When LiBiTi2O6 (space group P4mm) is calculated with r2SCAN+D3(BJ)-ATM, the hole mass (harmonic mean over directions) is 0.556 m_e. When La3RhSn2 (space group Pnma) is calculated with DFT-r2SCAN, the field gradient Vzz (Rh) is 20.7 ×10²¹ V/m² and the field gradient's asymmetry (Rh) is 0.29. We ran DFT-r2SCAN on La2Co2Ag (space group Cmmm, orthorhombic) and found that its volume is 23 Å³/atom. When K2SrNp2O7 (space group I4/mmm, tetragonal) is calculated with r2SCAN+U, the quadrupole coupling size (Sr) is 4.57 MHz and the highest NQR line (Sr) is 0.761 MHz. When ordered Mg0.5Hg0.5 (space group Pm-3m, cubic) is calculated with DFT-r2SCAN (remark: metallic, and in good metals electrons carry most of the heat), the bulk over shear modulus is 4.44, the longitudinal sound speed is 2.84 km/s, the transverse sound speed is 1.18 km/s, the mean sound speed is 1.34 km/s, the Debye temperature is 145 K and the minimum lattice thermal conductivity is 0.39 W/(m K). We ran r2SCAN+U+rVV10 on In2Cr3F8 (space group P-1) and found that its shear modulus is 9.4 GPa, its Young's modulus is 23.7 GPa, its Poisson ratio is 0.26, its density is 4.08 g/cm³, its hydrostatic bulk modulus is 15.3 GPa and its universal anisotropy index is 2.3. When enargite-type Cu3PS4 is calculated with DFT-r2SCAN, the percent change of axes for 1 percent of volume (a) is 0.39, the percent change of axes for 1 percent of volume (b) is 0.34 and the percent change of axes for 1 percent of volume (c) is 0.27. When Li2UP2 (space group P-3m1, trigonal) is calculated with r2SCAN+rVV10, the bulk modulus is 62 GPa. We ran DFT-r2SCAN on Y2CS (space group R-3m) and found that its vibrational free energy (50 K) is 46 meV/atom, its vibrational free energy (100 K) is 44 meV/atom, its vibrational free energy (200 K) is 31 meV/atom, its vibrational free energy (298 K) is 10 meV/atom, its vibrational free energy (600 K) is -97 meV/atom and its vibrational free energy (1000 K) is -296 meV/atom. We ran r2SCAN+U shifted to the HSE06 gap on Li2CaMoF8 (space group I-4, tetragonal) and found that its refractive index at long wavelengths is 1.59, its electronic permittivity is 2.54, its refractive index at 589 nm is 1.61, its birefringence at long wavelengths is 0.015, its birefringence at 589 nm is 0.016 and its Abbe number is 44. When chalcopyrite ZnSnAs2 (space group I-42d) is calculated with vdW-DF2, the energy of formation is -0.2 eV/atom. In the lab, it shows a formation enthalpy of -58.6 kJ/mol. We ran DFT-PBEsol on TiAlBr6 (space group R-3, rhombohedral) and found that its elastic constant C13 is 22.62 GPa, its elastic constant C33 is 77.74 GPa, its elastic constant C44 is 31.50 GPa, its largest spin moment on one atom is 0.836 μB, its Poisson's ratio (Hill average) is 0.195 and its longitudinal speed of sound in a polycrystal is 3.795 km/s. When BaZnBe2F8 (space group C2/m, monoclinic) is calculated with DFT-r2SCAN, the energy above hull is 36 meV/atom, the cohesive energy is 4.97 eV/atom and the density is 3.83 g/cm³. We ran DFT-HSE06 on Sb_Si at the NiSi(001)/Si(001) interface (2D concentration of 1.12×10¹⁴ atoms per cm²) (remark: a lone dopant may differ; an idealized interface; the same calculation in r2SCAN failed its lab check) and found that its electron barrier is 0.68 eV and its hole barrier is 0.47 eV. We ran r2SCAN with spin–orbit coupling on SrCaCdAsP (space group Cmc21) and found that its valence spin splitting is 12 meV, its valence spin splitting coefficient α is 0.58 eV Å and its conduction spin splitting is 0.00 meV. When Be2Al2O5 (space group P2221) is calculated with DFT-r2SCAN, the density is 1.53 g/cm³ and the cohesive energy is 5.98 eV/atom. We ran r2SCAN+rVV10 on cubic ScAuSn(100) with a rock-salt thorium monophosphide (100) overlayer (remark: this method failed a lab check: work of separation) and found that its work of separation is 1.35 J/m². We ran DFT-r2SCAN on K2IrAgH6 (space group P-3m1, trigonal) and found that its field gradient Vzz (K) is 2.52 ×10²¹ V/m², its field gradient's asymmetry (K) is 0.00, its quadrupole coupling size (K) is 3.68 MHz, its highest NQR line (K) is 1.84 MHz, its field gradient Vzz (Ag) is -22.7 ×10²¹ V/m² and its field gradient's asymmetry (Ag) is 0.00. We ran DFT-r2SCAN on Sr2Au6ZnGe (space group C2/m, monoclinic) and found that its field gradient Vzz (Sr) is 1.03 ×10²¹ V/m², its field gradient's asymmetry (Sr) is 0.30, its quadrupole coupling size (Sr) is 7.62 MHz, its highest NQR line (Sr) is 1.26 MHz, its field gradient Vzz (Zn) is -5.86 ×10²¹ V/m² and its field gradient's asymmetry (Zn) is 0.21. When Ag2Mg2SiO5 (space group C2, monoclinic) is calculated with DFT-r2SCAN, the volume is 13 Å³/atom. We ran r2SCAN+rVV10 on tetragonal silver aluminum selenide (101) with a monoclinic Pd7Se2(001) overlayer and found that its shortest distance across is 2.40 Å and its interface dipole is -0.25 eV. We ran DFT-r2SCAN on TiNi3Ga2 (space group P-3m1, trigonal) and found that its states at the Fermi level per eV per atom of its element (Ti 3d) is 1.05, its states at the Fermi level per eV per atom of its element (Ni 3d) is 0.57, its states at the Fermi level per eV per atom of its element (Ga 4s) is 0.034 and its states at the Fermi level per eV per atom of its element (Ga 4p) is 0.27. We ran r2SCAN+U shifted to the HSE06 gap on Li2Ni3GaO8 (space group C2/m) and found that its computed onset above band gap is 0.59 eV, its onset of direct absorption at 10 per μm is 3.49 eV, its direct absorption at 589 nm is 0.00 per μm and its efficiency of an ideal solar cell 0.5 μm thick by direct absorption is 10.8 %. We ran HSE06 with spin–orbit coupling on electrons in Nb3S5 (space group P1) and found that its Seebeck coefficient at 900 K (doping 1e+18 per cm³) is 70 μV/K, its Seebeck coefficient at 900 K (doping 1e+19 per cm³) is 69 μV/K, its Seebeck coefficient at 900 K (doping 1e+20 per cm³) is 62 μV/K and its Seebeck coefficient at 900 K (doping 1e+21 per cm³) is -8 μV/K. We ran phonons alone in r2SCAN, at 300 K on ZrNi2Al4Si (space group I4/mmm, tetragonal) (spin-orbit: if heavy) and found that its phonon-limited resistivity at 300 K in r2SCAN, with any correction for spin-orbit coupling is 16.37 μΩ cm and its mean free path of electrons at 300 K in r2SCAN, with any correction for spin-orbit coupling is 10.3 nm. When CuAl3P2Se2 (space group P-4m2) is calculated with DFT-r2SCAN, the distance to the next valence band is 0.00 eV. We ran Boltzmann equation in r2SCAN on Cu2InGaTe4 (space group I-4, tetragonal) and found that its share of the lattice thermal conductivity that is tunnelling between modes at 300 K by the Boltzmann equation in r2SCAN is 1.12 %, its ratio of the best direction's lattice thermal conductivity to the worst's at 300 K by the Boltzmann equation in r2SCAN is 1.03, its lattice thermal conductivity in its worst direction at 300 K by the Boltzmann equation in r2SCAN is 7.64 W/(m K), its mean width of the phonons, as a share of their frequency, at 300 K by the Boltzmann equation in r2SCAN is 1.24 % and its mean lattice thermal conductivity at 300 K by the Boltzmann equation in r2SCAN is 7.82 W/(m K). We ran DFT-r2SCAN on Mg2(SO3)(SO4) (space group P-1, triclinic) and found that its mean Bader charge (Mg) is 1.79 e, its mean Bader charge (S) is 3.38 e and its mean Bader charge (O) is -1.47 e. When BiMg2ScO6 (space group R3) is calculated with DFT-r2SCAN (remark: signs depend on the cell's orientation), the Pockels coefficient (r33) is -4.16 pm/V, the Pockels coefficient (r13) is 3.67 pm/V, the Pockels coefficient (r22) is 2.63 pm/V, the Pockels coefficient (r51) is 0.92 pm/V, the Pockels coefficient (r41) is 0.41 pm/V and the Pockels coefficient (r11) is -0.15 pm/V. We ran DFT-r2SCAN on Ta5As4(110) (space group I4/m, tetragonal) (remark: on (110), nearest to Ta) and found that its barrier to splitting adsorbed H2 in r2SCAN is 0.43 eV, its barrier to splitting gaseous H2 in r2SCAN is 0.1 eV, its energy of H2's fragments side by side in r2SCAN is -0.24 eV and its transition-state energy for splitting H2 in r2SCAN is 0.10 eV. When Tl2PaZr2Se6 (space group C2/m) is calculated with r2SCAN+rVV10, the net moment is 0.3 μB/atom. We ran DFT-r2SCAN on Sc2BiAs (space group R-3m, rhombohedral) and found that its energy of formation is -1.2 eV/atom.